Calculated properties

Within DFT (r2SCAN), BaIr₂GaGe [P4/nmm, no. 129] is found to have a CIELAB lightness L* of 76, an a* of 4, a CIE b* of -2 and a chroma (C*_ab) of 5. Within r2SCAN+rVV10, Pd₄AuTe₈ [R3̄m, no. 166] is found to have a CIELAB lightness L* of 82, an a* of 0.00, a CIE b* of 3 and a chroma (C*_ab) of 3. TiSnS₂ [R3̄m, no. 166] was studied in DFT (r2SCAN), where its CIELAB lightness L* equals 78, its a* equals -3, its CIE b* equals 9 and its chroma (C*_ab) equals 9. Sr₃Zn₄Sn₂ [C2/m, no. 12] was studied in DFT (r2SCAN), where its CIELAB lightness L* equals 78, its a* equals 3, its CIE b* equals 13 and its chroma (C*_ab) equals 13. Within DFT (r2SCAN), gamma-Ga is found to have a CIELAB lightness L* of 94, an a* of 0.00, a CIE b* of 0.00 and a chroma (C*_ab) of 0.00. Within DFT (r2SCAN), CuAl₂ [I4₁/amd, no. 141] is found to have a CIELAB lightness L* of 89, an a* of 0.00, a CIE b* of 0.00 and a chroma (C*_ab) of 0.00. Pd₂MnAl [P4/mmm, no. 123] was studied in DFT (r2SCAN), where its CIELAB lightness L* equals 75, its a* equals 1, its CIE b* equals -3 and its chroma (C*_ab) equals 3. Within DFT (r2SCAN), ErTiGe [P4/nmm, no. 129] is found to have a CIELAB lightness L* of 74, an a* of 2, a CIE b* of -5 and a chroma (C*_ab) of 5. Within DFT (r2SCAN), V₃Zn₂N [P4₁32, no. 213] is found to have a CIELAB lightness L* of 77, an a* of 2, a CIE b* of 0.00 and a chroma (C*_ab) of 2. Within DFT (r2SCAN), Y₃Mg₃AuZn₂ [P6̄2m, no. 189] is found to have a CIELAB lightness L* of 85, an a* of -3, a CIE b* of 12 and a chroma (C*_ab) of 12. BaPdPtAu₃ [P6̄m2, no. 187] was studied in DFT (r2SCAN), where its CIELAB lightness L* equals 76, its a* equals 0.00, its CIE b* equals 1 and its chroma (C*_ab) equals 1. orthorhombic Zr₇Ni₁₀ [Cmce, no. 64] was studied in DFT (r2SCAN), where its CIELAB lightness L* equals 78, its a* equals -1, its CIE b* equals 3 and its chroma (C*_ab) equals 4. Sc₂Ru₃Al [P6₃/mmc, no. 194] was studied in DFT (r2SCAN), where its CIELAB lightness L* equals 82, its a* equals 0.00, its CIE b* equals -1 and its chroma (C*_ab) equals 1. Ca₃Au₂As [P3̄m1, no. 164] was studied in DFT (r2SCAN), where its CIELAB lightness L* equals 78, its a* equals -2, its CIE b* equals 1 and its chroma (C*_ab) equals 2. Within DFT (r2SCAN), Ni3Cu3Zn2 [Pmmm] is found to have a CIELAB lightness L* of 81, an a* of 1, a CIE b* of 0.00 and a chroma (C*_ab) of 1. Within r2SCAN+rVV10, Y4Sb2AsS [P2/m] is found to have a CIELAB lightness L* of 65, an a* of 1, a CIE b* of -1 and a chroma (C*_ab) of 2.